Q: What does PET-OMATPES scaled to r2SCAN, in a cluster expansion on structures that the potential relaxed and DFT didn't give for TiVC2 [R-3m] (pair: Ti V)?
A: The order–disorder temperature TOD from a cluster expansion fitted to ML-potential energies and scaled to DFT is 429 K, the complete disordering temperature (MLIP-based cluster expansion, scaled to DFT) is 451 K, the antisite fraction at 1000 K (MLIP cluster expansion scaled to DFT) is 50 % and the chemical ordering energy from a cluster expansion fitted to a machine-learning potential and rescaled to DFT is 13 meV/atom.